DFT results

Compound  Space group  Case  Functional  Result
CoPtPd2Si5  P3m1  +3% uniaxial strain along [0001]  r²SCAN  volume 15.4 A^3/atom
K2UBr4F2  C2/m  -  r2SCAN+U  density of states effective mass for electrons 21 m₀; effective DOS N_c (T = 300 K) 2.4e+21 cm^-3; splitting between the lowest CB and the next like-spin CB 0.00 eV; energy separation to the opposite-spin conduction band minimum 0.64 eV; effective mass of holes 3.8 m₀; hole DOS effective mass 2.1 m₀
Cs4RbBiNbO3  Pca2_1  -  r2SCAN+rVV10  volume 39.2 A^3/atom
LaCoB3O7  Cmme  at a temperature of 600 K  r2SCAN+U  median mean free path of heat-carrying phonons 4.3 nm; median group velocity v_g of the heat carriers 3.7 km/s; thermal-conductivity-weighted median phonon lifetime 2.3 ps